Calculated properties

r2SCAN+rVV10 predicts that LaPtSb [P3m1] has an absorption cross section per unit volume of a small sphere in water from 400 to 700 nm of 14 μm²/μm³ and an absorption cross section per unit volume of a small sphere in water from 700 to 1350 nm of 3.4 μm²/μm³.
DFT (r2SCAN) predicts that Ca2Ir3Al9 [Cmcm] has an absorption cross section per unit volume of a small sphere in water from 400 to 700 nm of 13 μm²/μm³ and an absorption cross section per unit volume of a small sphere in water from 700 to 1350 nm of 7.6 μm²/μm³.
DFT (r2SCAN) predicts that LiLaMg2Ge2 [P-3m1] has an absorption cross section per unit volume of a small sphere in water from 400 to 700 nm of 11 μm²/μm³ and an absorption cross section per unit volume of a small sphere in water from 700 to 1350 nm of 3.5 μm²/μm³.
DFT (r2SCAN) predicts that La2RhGe3 [Fmmm] has an absorption cross section per unit volume of a small sphere in water from 400 to 700 nm of 14 μm²/μm³ and an absorption cross section per unit volume of a small sphere in water from 700 to 1350 nm of 5.0 μm²/μm³.
DFT (r2SCAN) gives Ti2Pd3Ag [P4mm] an absorption cross section per unit volume of a small sphere in water from 400 to 700 nm of 9.6 μm²/μm³ and an absorption cross section per unit volume of a small sphere in water from 700 to 1350 nm of 5.2 μm²/μm³.
DFT (r2SCAN) gives CoSn2 [I4/mcm] an absorption cross section per unit volume of a small sphere in water from 400 to 700 nm of 8.7 μm²/μm³ and an absorption cross section per unit volume of a small sphere in water from 700 to 1350 nm of 3.8 μm²/μm³.
DFT (r2SCAN) predicts that SrNi2Ga2 [P4/nmm] has an absorption cross section per unit volume of a small sphere in water from 400 to 700 nm of 26 μm²/μm³ and an absorption cross section per unit volume of a small sphere in water from 700 to 1350 nm of 4.9 μm²/μm³.
DFT (r2SCAN) gives Ca3LaB24 [Cmmm] an absorption cross section per unit volume of a small sphere in water from 400 to 700 nm of 4.4 μm²/μm³ and an absorption cross section per unit volume of a small sphere in water from 700 to 1350 nm of 12 μm²/μm³.
DFT (r2SCAN) gives Na2MgPdH6 [P4/mmm] an absorption cross section per unit volume of a small sphere in water from 400 to 700 nm of 46 μm²/μm³ and an absorption cross section per unit volume of a small sphere in water from 700 to 1350 nm of 4.7 μm²/μm³.
DFT (r2SCAN) predicts that HfGeS [P4/nmm] has an absorption cross section per unit volume of a small sphere in water from 400 to 700 nm of 11 μm²/μm³ and an absorption cross section per unit volume of a small sphere in water from 700 to 1350 nm of 6.9 μm²/μm³.
DFT (r2SCAN) predicts that ScRh2Zn [P4/mmm] has an absorption cross section per unit volume of a small sphere in water from 400 to 700 nm of 17 μm²/μm³ and an absorption cross section per unit volume of a small sphere in water from 700 to 1350 nm of 6.3 μm²/μm³.
DFT (r2SCAN) gives Y2Pd5Ga5 [Pmmm] an absorption cross section per unit volume of a small sphere in water from 400 to 700 nm of 24 μm²/μm³ and an absorption cross section per unit volume of a small sphere in water from 700 to 1350 nm of 5.4 μm²/μm³.
DFT (r2SCAN) predicts that AgIn2Ga2 [P4/mbm] has an absorption cross section per unit volume of a small sphere in water from 400 to 700 nm of 5.9 μm²/μm³ and an absorption cross section per unit volume of a small sphere in water from 700 to 1350 nm of 1.3 μm²/μm³.
DFT (r2SCAN) predicts that VMoNi2 [P4/mmm] has an absorption cross section per unit volume of a small sphere in water from 400 to 700 nm of 9.8 μm²/μm³ and an absorption cross section per unit volume of a small sphere in water from 700 to 1350 nm of 3.6 μm²/μm³.
DFT (r2SCAN) gives Zr2IrGe2 [P4/mbm] an absorption cross section per unit volume of a small sphere in water from 400 to 700 nm of 10 μm²/μm³ and an absorption cross section per unit volume of a small sphere in water from 700 to 1350 nm of 3.4 μm²/μm³.
DFT (r2SCAN) predicts that Sr2Zn3InGe4 [P-4m2] has an absorption cross section per unit volume of a small sphere in water from 400 to 700 nm of 11 μm²/μm³ and an absorption cross section per unit volume of a small sphere in water from 700 to 1350 nm of 5.7 μm²/μm³.
DFT (r2SCAN) gives SrPd2Zn5 [Immm] an absorption cross section per unit volume of a small sphere in water from 400 to 700 nm of 25 μm²/μm³ and an absorption cross section per unit volume of a small sphere in water from 700 to 1350 nm of 2.5 μm²/μm³.
DFT (r2SCAN) gives ZrPd8 [I4/mmm] an absorption cross section per unit volume of a small sphere in water from 400 to 700 nm of 13 μm²/μm³ and an absorption cross section per unit volume of a small sphere in water from 700 to 1350 nm of 4.9 μm²/μm³.
DFT (r2SCAN) gives Mg5In6Sn [Immm] an absorption cross section per unit volume of a small sphere in water from 400 to 700 nm of 4.9 μm²/μm³ and an absorption cross section per unit volume of a small sphere in water from 700 to 1350 nm of 1.4 μm²/μm³.
DFT (r2SCAN) gives Nb12IrGa3 [Pmmm] an absorption cross section per unit volume of a small sphere in water from 400 to 700 nm of 11 μm²/μm³ and an absorption cross section per unit volume of a small sphere in water from 700 to 1350 nm of 3.5 μm²/μm³.
DFT (r2SCAN) gives TiFeRhGe [F-43m] an absorption cross section per unit volume of a small sphere in water from 400 to 700 nm of 8.6 μm²/μm³ and an absorption cross section per unit volume of a small sphere in water from 700 to 1350 nm of 4.3 μm²/μm³.
DFT (r2SCAN) predicts that Y5BSe4 [I4/m] has an absorption cross section per unit volume of a small sphere in water from 400 to 700 nm of 17 μm²/μm³ and an absorption cross section per unit volume of a small sphere in water from 700 to 1350 nm of 17 μm²/μm³.
DFT (r2SCAN) predicts that Y3Rh2Ga4 [C2/m] has an absorption cross section per unit volume of a small sphere in water from 400 to 700 nm of 20 μm²/μm³ and an absorption cross section per unit volume of a small sphere in water from 700 to 1350 nm of 5.0 μm²/μm³.
DFT (r2SCAN) gives Ni2CoAl [F-43m] an absorption cross section per unit volume of a small sphere in water from 400 to 700 nm of 21 μm²/μm³ and an absorption cross section per unit volume of a small sphere in water from 700 to 1350 nm of 5.7 μm²/μm³.
DFT (r2SCAN) predicts that Hf4GaAsN2 [P-6m2] has an absorption cross section per unit volume of a small sphere in water from 400 to 700 nm of 14 μm²/μm³ and an absorption cross section per unit volume of a small sphere in water from 700 to 1350 nm of 5.2 μm²/μm³.
DFT (r2SCAN) predicts that YRu4As12 [Im-3] has an absorption cross section per unit volume of a small sphere in water from 400 to 700 nm of 6.4 μm²/μm³ and an absorption cross section per unit volume of a small sphere in water from 700 to 1350 nm of 2.0 μm²/μm³.
DFT (r2SCAN) predicts that thiospinel CuTi2S4 [Fd-3m] has an absorption cross section per unit volume of a small sphere in water from 400 to 700 nm of 18 μm²/μm³ and an absorption cross section per unit volume of a small sphere in water from 700 to 1350 nm of 6.6 μm²/μm³.
DFT (r2SCAN) gives TiZnAl2 [P4/mmm] an absorption cross section per unit volume of a small sphere in water from 400 to 700 nm of 14 μm²/μm³ and an absorption cross section per unit volume of a small sphere in water from 700 to 1350 nm of 6.1 μm²/μm³.
DFT (r2SCAN) gives Hf3Rh2Cu [P4/mmm] an absorption cross section per unit volume of a small sphere in water from 400 to 700 nm of 24 μm²/μm³ and an absorption cross section per unit volume of a small sphere in water from 700 to 1350 nm of 4.7 μm²/μm³.
DFT (r2SCAN) predicts that La2RhPd [P2_1/m] has an absorption cross section per unit volume of a small sphere in water from 400 to 700 nm of 14 μm²/μm³ and an absorption cross section per unit volume of a small sphere in water from 700 to 1350 nm of 5.6 μm²/μm³.
DFT (r2SCAN) gives DyFe4Al8 [I4/mmm] an absorption cross section per unit volume of a small sphere in water from 400 to 700 nm of 15 μm²/μm³ and an absorption cross section per unit volume of a small sphere in water from 700 to 1350 nm of 5.6 μm²/μm³.
DFT (r2SCAN) predicts that WRuRhIr [Pmmm] has an absorption cross section per unit volume of a small sphere in water from 400 to 700 nm of 6.5 μm²/μm³ and an absorption cross section per unit volume of a small sphere in water from 700 to 1350 nm of 2.2 μm²/μm³.